Computed values

Q: What does DFT-r2SCAN give for the calcium rhodium phosphide Ca2Rh3P [R-3m]?
A: The 300 K resistivity of 8-nm-wide square nanowires from r2SCAN, corrected for spin-orbit interaction where applicable is 46.3 μΩ-cm, the r2SCAN Drude scattering time τ of electrons at 300 K, including any SOC correction is 7.8 fs, the phonon-limited resistivity at 77 K from the Ziman formula (r2SCAN, including any spin-orbit correction) is 5.99 μΩ-cm, the ħω_p (r2SCAN, incl. any SOC correction) is 4.14 eV, the phonon-limited temperature coefficient of resistivity α (300 K) is 0.360 % per K and the resistivity anisotropy ρ_max/ρ_min (r2SCAN, with any spin-orbit correction) is 1.09.

Q: What does DFT-r2SCAN give for A7 elemental phosphorus?
A: The 300 K resistivity of 8-nm-wide square nanowires from r2SCAN, corrected for spin-orbit interaction where applicable is 84.5 μΩ-cm, the r2SCAN Drude scattering time τ of electrons at 300 K, including any SOC correction is 12.5 fs, the phonon-limited resistivity at 77 K from the Ziman formula (r2SCAN, including any spin-orbit correction) is 4.74 μΩ-cm, the ħω_p (r2SCAN, incl. any SOC correction) is 3.16 eV, the d ln ρe-ph/dT at T = 300 K (r2SCAN, SOC-corrected where applicable) is 0.392 % per K and the electrical resistivity anisotropy ratio (max/min) is 1.13.

Task: estimate the DFT-r2SCAN result for ZrGeSi [Cmcm] (spin-orbit: if heavy).
Answer: 300 K resistivity of 8-nm-wide square nanowires from r2SCAN, corrected for spin-orbit interaction where applicable 42.4 μΩ-cm

Q: What does DFT-r2SCAN give for intermetallic Pd5CuCd3 [I4mm] (spin-orbit: if heavy)?
A: The 300 K resistivity of 8-nm-wide square nanowires from r2SCAN, corrected for spin-orbit interaction where applicable is 22.0 μΩ-cm.